[evGW0@PBEsol] Al3Sb2As [Cm, no. 8]: computed smallest direct gap = 1.376 eV
[r2SCAN+rVV10] FrIBr2 [R-3m, no. 166]: field gradient Vzz (Fr) = 9.86 ×10²¹ V/m², field gradient's asymmetry (Fr) = 0.00, field gradient Vzz (I) = 162 ×10²¹ V/m², field gradient's asymmetry (I) = 0.00, quadrupole coupling size (I) = 2702 MHz, highest NQR line (I) = 811 MHz
[PBEsol] AgIn3As2Se2 [P-4m2], Sn substituting for As, 1 in 8: computed gap between filled and empty levels = 0.000 eV
[r2SCAN+rVV10 with HSE06 band edges] PbTe(100)/Ba2ZrO4(001) stack: valence offset (film less substrate) = 1.96 eV
[PBEsol] VPdAu [Pmmm, no. 47]: computed band gap = 0.0 eV
[r2SCAN] AlVO4 [P2/c, no. 13]: energy above hull = 63 meV/atom, cohesive energy = 6.07 eV/atom, density = 4.32 g/cm³
[r2SCAN] SmMnSi2 [Cmcm, no. 63]: states at the Fermi level = 0.28 per eV per atom
[r2SCAN+rVV10] Im-3m Na(110) on P6/mmm TiB2(10-12), fit 2: work of separation = 1.67 J/m², shortest distance across = 2.66 Å, contact potential = -2.18 eV